Simulation summary

Zn₁₀Mg₅Ca₃(010) slab in Cc by DFT-r2SCAN → surface energy σ 0.95 J/m^2
MoDyC₂ in Pnma by DFT-r2SCAN → real dielectric function ε_1(633 nm) 3.9, imaginary relative permittivity (2nk) at 633 nm 19
InSO₃H in P1̄, keeping the InSeO₃H lattice by DFT-HSE06 → calculated band-gap energy 2.58 eV
NbZrGe in Pnma by DFT-r2SCAN → Ge 4p orbital occupancy per atom 3.0, Ge 4p-band center vs. E_F (occupied states) -2.85 eV
Tl₂SiS₃ in P1̄, N substituting for S (N(S)), most favourable growth environment for this defect, position 2i, (x, y, z) = (0.48, 0.75, 1.0) by r2SCAN+rVV10 with HSE06 band edges (remark: further charges may be stable) → formation energy with the Fermi level at midgap 1.51 eV
Ga₃Rh₂Sc₂(001) slab in C2/m, outermost layer Ga, subsurface Sc by DFT-r2SCAN → surface energy σ 1.54 J/m^2
Pt₂YLiGe₂ in P3̄m1 by DFT-r2SCAN → 450 nm reflectance 37 %, 550 nm reflectance 53 %, 633 nm reflectance 65 %, 650 nm reflectance 66 %
BaCuAgGe2 in I-4m2 by DFT-r2SCAN → electronic density of states at the Fermi level N(E_F) 0.36 per eV per atom